{"compound": "Sr-Pd-Al-Sn compound SrPd2AlSn", "space_group": "P4/nmm, #129", "method": "DFT-r2SCAN", "atomic volume [A^3/atom]": 21.7}
{"compound": "hexagonal lanthanum oxysulfide", "space_group": "P-3m1, #164", "experiment": "a = 4.04 Å (hexagonal)", "method": "AM05", "lattice parameter a [angstrom]": 4.022, "c [angstrom]": 6.884}
{"compound": "monoclinic tantalum trisulfide", "space_group": "P21/m, #11", "system": "at 300 K", "method": "r2SCAN+rVV10", "third- to second-order force ratio F3/F2 in percent at classical thermal displacements": 14, "percent of heat-carrying phonon scattering due to four-phonon processes": 5, "coherence contribution to lattice thermal conductivity in percent": 2}
{"compound": "LiP5 (lithium phosphide)", "space_group": "Pna21, #33", "system": "p-type conduction", "method": "HSE06+SOC", "Seebeck coefficient at 600 K and a carrier concentration of 1e+18 cm⁻³ [μV/K]": 650, "Seebeck coefficient at 600 K and a carrier concentration of 1e+19 cm⁻³ [μV/K]": 452, "Seebeck coefficient at 600 K and a carrier concentration of 1e+20 cm⁻³ [μV/K]": 258, "Seebeck coefficient at 600 K and a carrier concentration of 1e+21 cm⁻³ [μV/K]": 95}
{"compound": "Nd3UO6Cl3", "space_group": "P63/m", "system": "(10-10) surface, ending in Cl over Nd", "method": "DFT-r2SCAN", "outward relaxation of surface Cl atoms relative to the slab center [angstrom]": 0.19}
{"compound": "La-Co-Rh-Ga compound LaCoRhGa2", "space_group": "P21/m, #11", "method": "DFT-r2SCAN", "incompressibility [GPa]": 96}
{"compound": "YScCuZn", "space_group": "F-43m", "method": "DFT-r2SCAN", "calculated electronic band gap [eV]": 0.00}
{"compound": "Ca-Mg-Ag compound Ca2Mg3Ag2", "space_group": "C2/m, #12", "method": "DFT-r2SCAN", "plasma frequency [eV]": 4.98, "rms Fermi velocity ⟨v_F²⟩^(1/2) [×10⁵ m/s]": 7.18, "resistivity–mean free path product (ρλ) [×10⁻¹⁶ Ω m²]": 15.2, "minimum plasma frequency [eV]": 4.08, "largest principal plasma frequency [eV]": 5.84, "ρλ product along the best axis [×10⁻¹⁶ Ω m²]": 11.8}